Simulation summary

Q: What does GGA-PBEsol give for huntite-type gadolinium iron borate?
A: The formation energy is -2.12 eV per atom.

Task: estimate the r²SCAN result for RuRhPt [Pmmn].
Answer: formation energy -0.01 eV per atom

Q: What does HSEsol give for Nd3Ga3Ge2O10S3 [P-62c]?
A: The formation energy is -2.31 eV per atom.

Q: What does r²SCAN give for As₄Ga₄SZn [Imm2]?
A: The formation energy is -0.53 eV per atom.